Calculated properties

Calculations on a potassium vacancy in wadeite (K2ZrSi3O9) with r²SCAN with HSE06 band edges (remark: further charges may be stable) yield a number of singly occupied orbitals in the 0 charge state of 1 and a number of singly occupied orbitals in the -1 charge state of 0.00. Calculations on Ga4O5 (space group C2/c) with r²SCAN yield a net magnetic moment μ of 0.00 μB per atom. With HSE, we obtain for Hf(P2S6)2 (space group I41/a, No. 88) a calculated min. direct gap of 2.91 eV, a bandgap calculated with spin–orbit coupling (SOC) of 2.87 eV and a calculated direct band gap with SOC of 2.90 eV. Calculations on Er2AlSi2 (space group Immm, No. 71) with r²SCAN yield a bulk modulus B0 of 98 GPa. Calculations on Sr2PdHg (space group Fm-3m, No. 225) (spin-orbit: if heavy) with Eliashberg theory (on r²SCAN's linear response, with PBEsol's spin-orbit correction) yield an isotropic Eliashberg Tc of 0.1 K, a r2SCAN superconducting critical temperature from the anisotropic Eliashberg equations with any spin–orbit coupling (SOC) correction applied of 0.1 K, an electron-phonon coupling constant of 0.40, an ω_log (r2SCAN, with any SOC correction) of 6.0 meV, a Sommerfeld constant from r2SCAN with any spin-orbit coupling correction included of 8.42 mJ/(mol K²) and a London magnetic penetration depth of the defect-free crystal (r2SCAN plus any SOC correction) of 49 nm. Calculations on C17H17NO4Zn (space group C2) with r²SCAN+rVV10 yield a calculated energy band gap of 3.91 eV. Calculations on Sr3LaAg4 (space group P4/mmm, No. 123) with r²SCAN yield a ħω_p (intraband, unscreened) of 4.28 eV, a lowest unscreened intraband plasma energy over electric-field directions of 3.83 eV, a lowest plasmon frequency of 10.23 eV, a LSPR quality factor −ε′/ε″ (λ = 633 nm) of 0.20, a total solar absorptance of an opaque surface of 40 % and a luminous transmittance of a 10 nm thick film of 45 %. With HSE, we obtain for a defect pair of selenium on the arsenic site and silicon on the gallium site in gallium arsenide (GaAs) a metastable (2+/+) thermodynamic transition level above the valence band edge of 1.14 eV, a metastable (2+/+) thermodynamic transition level below the conduction band edge of 0.21 eV, a metastable (+/0) thermodynamic transition level above the valence band edge of 1.02 eV and a metastable donor ionization energy (+/0) of 0.33 eV.